Within r²SCAN+rVV10, Y6Si2SbTe3 (C2/m, No. 12) is found to have a G-modulus of 43.1 GPa, a Young's modulus of 106 GPa, a Poisson coefficient of 0.23, a crystallographic density Dx of 5.41 g/cc, a K of 66.4 GPa and a universal anisotropy index (5G_V/GR + KV/KR − 6) of 0.73.
Pt2GeBi3 (Pm) was studied in r²SCAN+rVV10, where its G-modulus equals 34.6 GPa, its Young's modulus equals 93.0 GPa, its Poisson coefficient equals 0.34, its crystallographic density Dx equals 12.4 g/cc, its K equals 99.3 GPa and its universal anisotropy index (5G_V/GR + KV/KR − 6) equals 1.8.
Ta5Sr2O9 (P4/mmm, No. 123) was studied in r²SCAN, where its G-modulus equals 120 GPa, its Young's modulus equals 304 GPa, its Poisson coefficient equals 0.26, its crystallographic density Dx equals 9.86 g/cc, its K equals 212 GPa and its universal anisotropy index (5G_V/GR + KV/KR − 6) equals 0.43.
Within r²SCAN, InAg2Ca2 (P4/mbm, No. 127) is found to have a G-modulus of 16.6 GPa, a Young's modulus of 44.4 GPa, a Poisson coefficient of 0.34, a crystallographic density Dx of 5.43 g/cc, a K of 45.0 GPa and a universal anisotropy index (5G_V/GR + KV/KR − 6) of 1.5.
U2W3Si4 (P21/c) was studied in r²SCAN, where its G-modulus equals 96.3 GPa, its Young's modulus equals 245 GPa, its Poisson coefficient equals 0.27, its crystallographic density Dx equals 12.6 g/cc, its K equals 177 GPa and its universal anisotropy index (5G_V/GR + KV/KR − 6) equals 0.22.
Within r²SCAN, SrO3 (Aea2, No. 41) is found to have a G-modulus of 19.7 GPa, a Young's modulus of 53.7 GPa, a Poisson coefficient of 0.36, a crystallographic density Dx of 3.95 g/cc, a K of 61.6 GPa and a universal anisotropy index (5G_V/GR + KV/KR − 6) of 1.3.
Within r²SCAN, Sn6Pd6Ca5 (Im-3m, No. 229) is found to have a G-modulus of 34.7 GPa, a Young's modulus of 88.9 GPa, a Poisson coefficient of 0.28, a crystallographic density Dx of 6.62 g/cc, a K of 67.7 GPa and a universal anisotropy index (5G_V/GR + KV/KR − 6) of 0.34.
Ru3W (P6_3/mmc, No. 194) was studied in r²SCAN, where its G-modulus equals 173 GPa and its Young's modulus equals 443 GPa.
Within r²SCAN, Au6AgZr (C2/m, No. 12) is found to have a G-modulus of 32.7 GPa, a Young's modulus of 91.3 GPa, a Poisson coefficient of 0.40, a crystallographic density Dx of 16 g/cc, a K of 145 GPa and a universal anisotropy index (5G_V/GR + KV/KR − 6) of 1.3.
CuDy3SiS7 (P6_3, No. 173) was studied in r²SCAN, where its G-modulus equals 39.1 GPa, its Young's modulus equals 100 GPa, its Poisson coefficient equals 0.28, its crystallographic density Dx equals 5.57 g/cc, its K equals 75.0 GPa and its universal anisotropy index (5G_V/GR + KV/KR − 6) equals 0.36. Experimentally, it has a density of 5.591 g/cm³ (hexagonal, calculated from X-ray cell).
M-yttrium orthoniobate was studied in r²SCAN, where its G-modulus equals 63 GPa and its Young's modulus equals 166 GPa.
Within LDA, CuVSi (P4/nmm, No. 129) is found to have a G-modulus of 86 GPa and a Young's modulus of 226 GPa.
MgY2LaO (P4/mmm, No. 123) was studied in r²SCAN, where its G-modulus equals 39.5 GPa, its Young's modulus equals 98.7 GPa, its Poisson coefficient equals 0.25, its crystallographic density Dx equals 4.93 g/cc, its K equals 65.2 GPa and its universal anisotropy index (5G_V/GR + KV/KR − 6) equals 0.42.
Within r²SCAN, Ta3W (Cmcm) is found to have a G-modulus of 73.5 GPa, a Young's modulus of 199 GPa, a Poisson coefficient of 0.35, a crystallographic density Dx of 17.3 g/cc, a K of 227 GPa and a universal anisotropy index (5G_V/GR + KV/KR − 6) of 0.03.
Within r²SCAN, L12 Au3Cu is found to have a G-modulus of 29 GPa and a Young's modulus of 81 GPa.
Nb2Ta2BaO6 (P4/mmm, No. 123) was studied in r²SCAN, where its G-modulus equals 131 GPa, its Young's modulus equals 328 GPa, its Poisson coefficient equals 0.25, its crystallographic density Dx equals 9.05 g/cc, its K equals 214 GPa and its universal anisotropy index (5G_V/GR + KV/KR − 6) equals 0.27.